{"formula": "YCo₄B₄", "sg": "P4₂/n", "xc": "r2SCAN", "unit cell volume (Z = 2) [Å³]": 180.2}
{"formula": "Sc₂InF₇", "sg": "Cmmm", "xc": "SevenNet-0 (machine-learned potential)", "unit cell volume (20 atoms) [Å³]": 299.8}